Computed values

Task: estimate the HSE06 result for Hg vacancy in beta-HgS [F-43m].
Answer: E(2+/+) - E_VBM 0.38 eV, E_CBM - E(2+/+) 0.01 eV, E(+/0) - E_VBM 0.39 eV and E_CBM - E(+/0) 0.00 eV

Task: estimate the HSE06 result for Cd3HgTe4 [Amm2].
Answer: density ρ 6.156 g cm⁻³ and mean NN distance 2.841 Å

Q: What does r²SCAN with HSE06 band edges give for F vacancy in YSF [P63/mmc] (site 2d at 1/3 2/3 0.75, in the growth that favours it most) (remark: The perfect crystal gains by a distortion that a defect or a carrier set off in another calculation, so it is probably unstable at 0 K, and these numbers are for the undistorted form)?
A: The formation energy for E_F in the middle of the band gap is -1.74 eV.

Q: What does r²SCAN with HSE06 band edges give for a vacancy on the Er sublattice (V(Er)) in ErNaO2 [C2/c, monoclinic] (Wyckoff 4e, x = 0, y = 0.31, z = 0.25) (remark: further charges may be stable)?
A: The no-phonon line energy for electron trapping by the defect in charge state -2 is 3.66 eV, the reorganization energy for electron capture by the q = -2 defect is 1.29 eV, the mean phonon energy ħω for electron capture at q = -2 is 43 meV, the lower bound on the Huang–Rhys factor S for electron capture in charge state -2 is 30.2, the classical energy barrier to non-radiative electron capture by the defect in charge state -2 is 1.10 eV and the emission peak energy for radiative electron capture in charge state -2 is 2.37 eV.